Y6RuO12 (space group R-3), at 300 K
functional: r²SCAN
50% thermal conductivity accumulation frequency at 100 nm grain size: 71 cm^-1
90% thermal conductivity accumulation frequency at 100 nm grain size: 231 cm^-1

Ca2AlCrO5 (space group Ima2), at 300 K
functional: r2SCAN+U
50% thermal conductivity accumulation frequency at 100 nm grain size: 103 cm^-1
90% thermal conductivity accumulation frequency at 100 nm grain size: 409 cm^-1